We ran r2SCAN+D3(BJ) on InAl₂B₂As₅ (R3m) and found that its unit cell volume (hexagonal axes, 30 atoms) is 599.0 Å³. We ran r2SCAN meta-GGA on Li₄ZnF₆ (R3) and found that its unit cell volume (hexagonal axes, 33 atoms) is 304.6 Å³. When CdO (Fm-3m) is calculated with SevenNet-l3i5 (machine-learned potential), the unit cell volume (8 atoms) is 109.7 Å³ and the volume per atom is 13.71 Å³. When BaAgO₄ (P1̄) is calculated with LDA+U, the unit cell volume is 177.8 Å³ and the number of atoms in the cell is 12. We ran r2SCAN meta-GGA on Pt₃S₂ (R32) and found that its unit cell volume (hexagonal axes) is 256.4 Å³, its number of atoms in the cell is 15 and its volume per atom is 17.09 Å³. We ran GGA-PBEsol on Pb₂Sn₂S₃Se (Pm) and found that its unit cell volume is 202.6 Å³ and its number of atoms in the cell is 8. We ran r2SCAN meta-GGA on TbPt₂Be₂ (P4/nmm) and found that its unit cell volume is 151.4 Å³ and its number of atoms in the cell is 10. When Nb₃Tl (Pm3̄n) is calculated with GGA-PBEsol, the unit cell volume (8 atoms) is 146.9 Å³.